Calculated properties

At the VASP (PBEsol) level, GaSb, doped with 10^16.5 cm⁻³ Si and 10^17.5 cm⁻³ O, grown at 700 °C with anion share 0.5 (remark: an upper limit) shows a common logarithm of the solubility per cubic centimeter of 10.00. At the VASP (PBEsol) level, WS2 with 25% MoS2, doped with 10^19 cm⁻³ Hf, grown at 1100 °C with anion share 0.6 shows a common logarithm of the solubility per cubic centimeter of 17.87 and a supersaturation expressed as a chemical potential difference of 0.368 eV. According to VASP (PBEsol with hybrid band edges), ZnSe with 10% ZnS, doped with 10^15.2 cm⁻³ Li, grown at 800 °C with anion share 1 and 10^−1 bar of hydrogen, annealed at 500 °C (remark: hydrogen from H2 or its compound with the anion, whichever gives it the lower chemical potential) has a common logarithm of the solubility per cubic centimeter of 20.34 and a supersaturation expressed as a chemical potential difference of -1.18 eV.